{"formula": "orthorhombic yttrium gold silicide (Y₂AuSi₃)", "sg": "Fmmm", "xc": "DFT (r2SCAN)", "avg. imaginary dielectric constant from band-to-band transitions (800–2500 nm)": 22.3, "mean absorption cross section per unit volume of a small sphere in water at wavelengths from 700 to 1350 nm [μm² per μm³]": 5.2, "mean absorption cross section per unit volume of a small sphere in water at wavelengths from 400 to 700 nm [μm² per μm³]": 13.5}
{"formula": "tetragonal intermetallic LiY₄Al₃", "sg": "I4/mmm", "xc": "DFT (r2SCAN)", "avg. imaginary dielectric constant from band-to-band transitions (800–2500 nm)": 25.4, "mean absorption cross section per unit volume of a small sphere in water at wavelengths from 700 to 1350 nm [μm² per μm³]": 3.9, "mean absorption cross section per unit volume of a small sphere in water at wavelengths from 400 to 700 nm [μm² per μm³]": 15.4}
{"formula": "ZrTi3N", "sg": "Cmcm", "xc": "DFT (r2SCAN)", "avg. imaginary dielectric constant from band-to-band transitions (800–2500 nm)": 36.1, "mean absorption cross section per unit volume of a small sphere in water at wavelengths from 700 to 1350 nm [μm² per μm³]": 4.33, "mean absorption cross section per unit volume of a small sphere in water at wavelengths from 400 to 700 nm [μm² per μm³]": 13.7}